rhombohedral B2O6ScY (R-3, rhombohedral) was studied in HSE, where its calculated E_g^dir equals 6.61 eV.